DD-r2SCANH with spin-orbit coupling gives Ag3TaSe4 (space group #215) an excess of the least direct gap over the band gap by DD-r2SCANH of 0.45 eV.
DD-r2SCANH with spin-orbit coupling predicts that BaMg2Si2O7 (space group #15) has an excess of the least direct gap over the band gap by DD-r2SCANH of 0.11 eV.
DD-r2SCANH with spin-orbit coupling gives BiGaO3 (space group #161) an excess of the least direct gap over the band gap by DD-r2SCANH of 0.18 eV.